Calculations on Ba3CaTb8Pd4O20 (Pnc2) with r²SCAN (remark: 4f moments left out) yield a magnetic moment per atom of 0.0 μB per atom.